r2SCAN+rVV10 run on GeCl4 (P21/c) finished: field gradient Vzz (Ge) = -0.21 ×10²¹ V/m², field gradient's asymmetry (Ge) = 0.98, quadrupole coupling size (Ge) = 1.02 MHz, highest NQR line (Ge) = 0.156 MHz
r²SCAN run on rhombohedral ScPd3Ga3 (R-3) finished: colour CIELAB (L*) = 81, colour CIELAB (a*) = 2, colour CIELAB (b*) = 3, colour CIELAB (C*) = 3
r²SCAN run on orthorhombic Sc3RhC4 (Immm) finished: elastic constant (C11) = 273 GPa, elastic constant (C12) = 132 GPa, elastic constant (C13) = 93.4 GPa, elastic constant (C22) = 388 GPa, elastic constant (C23) = 128 GPa, elastic constant (C33) = 374 GPa
r2SCAN+rVV10 with HSE06 band edges run on tetragonal ZnBr2 (I4_1/acd), In dopant on a Zn site (InZn) finished: emission width at 300 K (hole capture at charge 0) = 0.50 eV